With r2SCAN, we obtain for Ag2BeGeO4 (I-4) a highest principal lattice thermal conductivity (LTC) at 300 K from an r2SCAN phonon BTE calculation of 1.94 W/mK, an isotopically pure average lattice thermal conductivity at 300 K (r2SCAN, BTE) of 1.71 W/mK, a τ_4ph⁻¹/τ_tot⁻¹ for heat-carrying modes (r2SCAN-BTE, T = 300 K) of 32.6 %, a MFP below which phonons contribute 50% of κ_lat at 300 K (r²SCAN, BTE) of 3.8 nm, a BTE-calculated LTC along the a axis at 300 K using r2SCAN of 1.94 W/mK and a lattice thermal cond. κ_latt ∥ b (T = 300 K, r2SCAN, Boltzmann eq.) of 1.94 W/mK.
Calculations on ReTeSe (F-43m) with r2SCAN+rVV10 yield a highest principal lattice thermal conductivity (LTC) at 300 K from an r2SCAN phonon BTE calculation of 10.71 W/mK.